Computed values

| formula | symmetry | method | lowest antisite pair formation energy [eV] |
|---|---|---|---|
| Sr3CuAu2 | Pnma | r2SCAN meta-GGA | 0.36 |